Mg12Ba [I4/mmm, No. 139] by r²SCAN → CIELAB lightness L* 93, a* (CIELAB colour) 0.00, b* coordinate in CIELAB colour space 0.00, chroma C* 0.00
Ag4PoSe [Amm2, No. 38] by r²SCAN → CIELAB lightness L* 65, a* (CIELAB colour) 0.00, b* coordinate in CIELAB colour space -3, chroma C* 3
Zr5S8 [R-3m] by r²SCAN → CIELAB lightness L* 50, a* (CIELAB colour) 3, b* coordinate in CIELAB colour space -26, chroma C* 26
ZnSc3C2 [P63/mmc, No. 194] by r²SCAN → CIELAB lightness L* 77, a* (CIELAB colour) -3, b* coordinate in CIELAB colour space 6, chroma C* 7